First-principles data

At the r2SCAN meta-GGA level, Au2 Cd1 La2 [P4/mbm] shows a magnetic moment of 0.00 μB/formula unit.
At the DFT (PBE) level, α-CdP2 shows a magnetic moment of 0.00 μB/formula unit.
At the r²SCAN+rVV10 level, Cd1 Mn1 S2 [R3m] shows a magnetic moment of 0.00 μB/formula unit.
According to r2SCAN meta-GGA, In1 Ni2 Sc6 [Immm] has a magnetic moment of 0.00 μB/formula unit.
According to r²SCAN+U, Co1 Cu1 F4 [I4/mcm] has a magnetic moment of 2.00 μB/formula unit.
According to HSE06 hybrid DFT, N6 O2 W5 [P63mc] has a magnetic moment of 0.00 μB/formula unit.
At the vdW-DF2 level, Cl7 Fe1 S1 [P1] (remark: another spin order may be lower) shows a magnetic moment of 5.00 μB/formula unit.
At the r²SCAN+rVV10 level, Mn2HgSeTe2 [Cm] (remark: not the ground state) shows a magnetic moment of 10.00 μB/formula unit.
According to revPBE, Ni2TiAl [Fm-3m] has a magnetic moment of 0.00 μB/formula unit.
According to r2SCAN meta-GGA, K2Zr4O3N3 [P-3m1] has a magnetic moment of 0.00 μB/formula unit.
According to DD-r²SCANH, Bi1 Mn2 Na3 O6 [C2] has a magnetic moment of 0.00 μB/formula unit.
According to r²SCAN+U, Mn1 Ni3 O4 [Pm-3m] has a magnetic moment of 0.00 μB/formula unit.
According to DFT (PBEsol), Y2MnRh2 [Immm] (remark: another spin order may be lower) has a magnetic moment of 3.68 μB/formula unit.
At the r2SCAN meta-GGA level, LaYAl2O6 [Pmc21] shows a magnetic moment of 0.00 μB/formula unit.
At the r2SCAN meta-GGA level, Al3 Li1 O9 Ti2 [P3] shows a magnetic moment of 0.00 μB/formula unit.
According to r²SCAN+rVV10, HfSn2 [Fddd] has a magnetic moment of 0.00 μB/formula unit.
At the r2SCAN meta-GGA level, Al4 Hf2 Os1 Ru5 [P-3m1] (remark: the magnetic order is undecided) shows a magnetic moment of 0.00 μB/formula unit.
According to r2SCAN meta-GGA, Au2 La1 Mn1 [P4/mmm] (remark: another spin order may be lower) has a magnetic moment of 4.29 μB/formula unit.
According to r2SCAN meta-GGA, Co2 Fe1 Sb3 Ti2 [P3m1] has a magnetic moment of 0.00 μB/formula unit.
According to r2SCAN meta-GGA, Rb2LiTlF6 [Fm-3m] has a magnetic moment of 0.00 μB/formula unit.
At the MS2 level, C1 Mn1 N2 [R-3m] shows a magnetic moment of 0.00 μB/formula unit.
At the r2SCAN meta-GGA level, Eu1 Si2 [I41/amd] shows a magnetic moment of 0.00 μB/formula unit.
According to DFT (PBE), Li13 Si3 [P2/m] has a magnetic moment of 0.00 μB/formula unit.
At the r²SCAN+U+rVV10 level, BaNi2(AsO4)2 [R-3] shows a magnetic moment of 0.00 μB/formula unit.
According to r2SCAN meta-GGA, Co4 Mn3 Sn1 [I4/mmm] has a magnetic moment of 13.11 μB/formula unit.
According to r²SCAN+U, VB2O4 [C2/c] has a magnetic moment of 0.00 μB/formula unit.
According to r2SCAN meta-GGA, As2 Pt2 Sr1 [P21/c] has a magnetic moment of 0.00 μB/formula unit.
According to r²SCAN+rVV10, spinel Cu2GeO4 has a magnetic moment of 0.00 μB/formula unit.
At the r2SCAN meta-GGA level, KSc2Hf4B10O2 [P-6m2] shows a magnetic moment of 0.00 μB/formula unit.
According to r²SCAN+U+rVV10, Cs1 I8 Mn1 Zn2 [R-3] has a magnetic moment of 4.04 μB/formula unit.
At the r²SCAN+rVV10 level, PdAsSe [C2/c] shows a magnetic moment of 0.00 μB/formula unit.
At the WC level, L11 NiCu shows a magnetic moment of 0.00 μB/formula unit.